With PET-MAD, harmonic, on a structure that the potential relaxed and DFT didn't, we obtain for ZnAl2SnO6 (Cm) a first phononic band gap edge ratio from a machine-learned interatomic potential (upper/lower, 1 when there is no gap) of 1, a zero-point vibrational energy (ZPVE) from a machine-learning interatomic potential of 77.6 meV/atom and a vibrational entropy at 298 K from a machine-learning potential of 151 J/(mol K). Calculations on TiMo$_{4}$Ga$_{2}$ (Pmm2, no. 25) with PET-MAD, harmonic, on a structure that the potential relaxed and DFT didn't yield a first phononic band gap edge ratio from a machine-learned interatomic potential (upper/lower, 1 when there is no gap) of 1, a zero-point vibrational energy (ZPVE) from a machine-learning interatomic potential of 34.5 meV/atom and a vibrational entropy at 298 K from a machine-learning potential of 207.9 J/(mol K). With PET-MAD, harmonic, on a structure that the potential relaxed and DFT didn't, we obtain for SrGeO$_{2}$ (Pbcm, no. 57) a first phononic band gap edge ratio from a machine-learned interatomic potential (upper/lower, 1 when there is no gap) of 1.03, a zero-point vibrational energy (ZPVE) from a machine-learning interatomic potential of 51.5 meV/atom and a vibrational entropy at 298 K from a machine-learning potential of 103.2 J/(mol K). Calculations on Cd$_{2}$Zn$_{3}$O$_{5}$ (Cmc2$_{1}$, no. 36) with PET-MAD, harmonic, on a structure that the potential relaxed and DFT didn't yield a first phononic band gap edge ratio from a machine-learned interatomic potential (upper/lower, 1 when there is no gap) of 1, a zero-point vibrational energy (ZPVE) from a machine-learning interatomic potential of 52.5 meV/atom and a vibrational entropy at 298 K from a machine-learning potential of 250 J/(mol K). With a learned potential, harmonic, on a structure that the potential relaxed and DFT didn't, we obtain for CaTi2NbIn2 (P4/mmm) a first phononic band gap edge ratio from a machine-learned interatomic potential (upper/lower, 1 when there is no gap) of 1, a zero-point vibrational energy (ZPVE) from a machine-learning interatomic potential of 28.3 meV/atom and a vibrational entropy at 298 K from a machine-learning potential of 212.4 J/(mol K). With PET-OMat, harmonic, on a structure that the potential relaxed and DFT didn't, we obtain for In$_{2}$CrO$_{3}$ (P$\bar{3}$, no. 147) a first phononic band gap edge ratio from a machine-learned interatomic potential (upper/lower, 1 when there is no gap) of 1.03, a zero-point vibrational energy (ZPVE) from a machine-learning interatomic potential of 56.4 meV/atom and a vibrational entropy at 298 K from a machine-learning potential of 150.0 J/(mol K). Calculations on Cs$_{8}$CrO$_{5}$(N$_{3}$)$_{3}$F (P1, no. 1) with a learned potential, harmonic, on a structure that the potential relaxed and DFT didn't yield a first phononic band gap edge ratio from a machine-learned interatomic potential (upper/lower, 1 when there is no gap) of 1.06, a zero-point vibrational energy (ZPVE) from a machine-learning interatomic potential of 62.8 meV/atom and a vibrational entropy at 298 K from a machine-learning potential of 883 J/(mol K). Calculations on RbInTe (Cmcm, no. 63) with a learned potential, harmonic, on a structure that the potential relaxed and DFT didn't yield a first phononic band gap edge ratio from a machine-learned interatomic potential (upper/lower, 1 when there is no gap) of 1, a zero-point vibrational energy (ZPVE) from a machine-learning interatomic potential of 16.3 meV/atom and a vibrational entropy at 298 K from a machine-learning potential of 147.3 J/(mol K). Calculations on Sr$_{4}$CaO$_{5}$ (R$\bar{3}$m, no. 166) with a learned potential, harmonic, on a structure that the potential relaxed and DFT didn't yield a first phononic band gap edge ratio from a machine-learned interatomic potential (upper/lower, 1 when there is no gap) of 1, a zero-point vibrational energy (ZPVE) from a machine-learning interatomic potential of 44.9 meV/atom and a vibrational entropy at 298 K from a machine-learning potential of 253 J/(mol K). Calculations on SrLaNiNbO$_{6}$ (P2$_{1}$/m, no. 11) with a learned potential, harmonic, on a structure that the potential relaxed and DFT didn't yield a first phononic band gap edge ratio from a machine-learned interatomic potential (upper/lower, 1 when there is no gap) of 1.02, a zero-point vibrational energy (ZPVE) from a machine-learning interatomic potential of 59.8 meV/atom and a vibrational entropy at 298 K from a machine-learning potential of 216 J/(mol K). Calculations on SrLa$_{2}$ZnO$_{5}$ (P4/ncc, no. 130) with a learned potential, harmonic, on a structure that the potential relaxed and DFT didn't yield a first phononic band gap edge ratio from a machine-learned interatomic potential (upper/lower, 1 when there is no gap) of 1.14, a zero-point vibrational energy (ZPVE) from a machine-learning interatomic potential of 48.8 meV/atom and a vibrational entropy at 298 K from a machine-learning potential of 235.8 J/(mol K). Calculations on BiCoTeO$_{6}$ (P$\bar{3}$1c, no. 163) with a learned potential, harmonic, on a structure that the potential relaxed and DFT didn't yield a first phononic band gap edge ratio from a machine-learned interatomic potential (upper/lower, 1 when there is no gap) of 1.02, a zero-point vibrational energy (ZPVE) from a machine-learning interatomic potential of 73.2 meV/atom and a vibrational entropy at 298 K from a machine-learning potential of 165.6 J/(mol K). With PET-MAD, harmonic, on a structure that the potential relaxed and DFT didn't, we obtain for Lu$_{2}$PtO$_{5}$ (P3m1, no. 156) a first phononic band gap edge ratio from a machine-learned interatomic potential (upper/lower, 1 when there is no gap) of 1.02, a zero-point vibrational energy (ZPVE) from a machine-learning interatomic potential of 63.4 meV/atom and a vibrational entropy at 298 K from a machine-learning potential of 169.6 J/(mol K). With PET-MAD, harmonic, on a structure that the potential relaxed and DFT didn't, we obtain for ScGaO (P$\bar{3}$, no. 147) a first phononic band gap edge ratio from a machine-learned interatomic potential (upper/lower, 1 when there is no gap) of 1, a zero-point vibrational energy (ZPVE) from a machine-learning interatomic potential of 49.0 meV/atom and a vibrational entropy at 298 K from a machine-learning potential of 74.7 J/(mol K). With a learned potential, harmonic, on a structure that the potential relaxed and DFT didn't, we obtain for Ti2Be2C3 (R-3m) a first phononic band gap edge ratio from a machine-learned interatomic potential (upper/lower, 1 when there is no gap) of 1.01, a zero-point vibrational energy (ZPVE) from a machine-learning interatomic potential of 97.7 meV/atom and a vibrational entropy at 298 K from a machine-learning potential of 67.2 J/(mol K).